DFT results

r2SCAN gives a H–Si defect pair (H_i–Si_Hf) in hafnium(IV) oxide (No. 29) a binding energy of the complex for Si_Hf (q = 0) + H_i (q = +1) -> (Si_Hf-H_i) (q = +1) (isolated defects minus complex) of 0.76 eV and a binding energy of the complex for Si_Hf (q = 0) + H_i (q = -1) -> (Si_Hf-H_i) (q = -1) (isolated defects minus complex) of 1.56 eV.